Computed values

Within r2SCAN meta-GGA, O9 Sm2 Zr3 (space group #2) is found to have a volume of 13 Å^3/atom.
Within r2SCAN meta-GGA, Ca3 Ga3 O14 Sn2 V1 (space group #150) is found to have a volume of 13 Å^3/atom.